DFT results

According to Meep, on r2SCAN+rVV10 with the gap of HSE06, NaLiGa2Te4 (I-4) has a polarization extinction ratio (PER) of the wire grid at 248 nm of 55.1 dB and a pass-axis transmittance of the wire grid at 248 nm of 41 %.
According to Meep, on PBEsol, Hf2PdSb3 (P-4m2) (gap: HSE06, wavelength: 248, period: 100, width: 30, height: 150) has a polarization extinction ratio (PER) of the wire grid at 248 nm of 30.6 dB and a pass-axis transmittance of the wire grid at 248 nm of 51 %.